DFT results

[r2SCAN+rVV10] CsErS2 [R-3m] (remark: 4f levels left out): energy above hull = 0.0 meV/atom, density = 5.41 g/cm³
[HSE06 hybrid DFT] BaAlBO4 [P21/c]: calculated band gap = 5.7 eV
[HSE06 hybrid DFT] V3GaO8 [Cm], AFM stacking of FM (010) layers: largest spin moment on one atom = 0.995 μB
[GGA-PBEsol] ZrRuCoAl [F-43m] (remark: without LO-TO splitting): top optical phonon = 299 cm-1
[HSE06 hybrid DFT] Ni2AgAl3 [P2/m]: density of states within about 0.4 eV of the Fermi level = 0.233 states/eV per atom
[r2SCAN+rVV10] DyPoBr [Pmmn] (remark: 4f levels left out): energy above hull = 31 meV/atom, density = 6.99 g/cm³, formation energy with spin-orbit coupling = -1.586 eV/atom
[r2SCAN+rVV10 with HSE06 band edges] Cmcm BaPdS2(110) on Fm-3m HfO2(111): valence offset (film less substrate) = 2.63 eV, conduction offset (film less substrate) = -1.60 eV
[r2SCAN meta-GGA] Au3InBi [P21/m]: quadrupole coupling size (Bi) = 287 MHz, highest NQR line (Bi) = 47.3 MHz
[r2SCAN+U] Ca2NiIrO6 [P21/c]: volume = 11 Å³/atom
[r2SCAN meta-GGA] Nb2InC [R3m]: bulk modulus = 169 GPa
[vdW-DF-C09] CuNiGe3O8 [Cm], -2.25% biaxial strain in the (100) plane, other dimensions held: net moment = 0.1 μB/atom
[GGA-PBEsol] Be2ZnHg5S8 [C2]: energy of formation = -0.5 eV/atom
[r2SCAN+rVV10] AgPuH2Cl8 [P-1]: mean Bader basin volume (Ag) = 16.9 Å³, mean Bader basin volume (Pu) = 17.6 Å³, mean Bader basin volume (H) = 3.9 Å³, mean Bader basin volume (Cl) = 30.7 Å³
[HSE12s] Sc3As2Se [P-3m1], on the lattice of Sc3As2S: calculated band gap = 0.0 eV
[PBEsol+U] cubic MnZrF6, (001) biaxial strain, ε = -1%: net moment = 0.6 μB/atom
[r2SCAN+rVV10] Li3PaSn2Te6 [C2/m]: electrons per atom (filled shells, Pa 6d) = 2.9, electrons per atom (filled shells, Pa 5f) = 1.7, band centre from the valence band top (filled shells, Pa 5f) = -1.38 eV, electrons per atom (filled shells, Sn 5s) = 1.9, band centre from the valence band top (filled shells, Sn 5s) = -5.71 eV, electrons per atom (filled shells, Sn 5p) = 1.9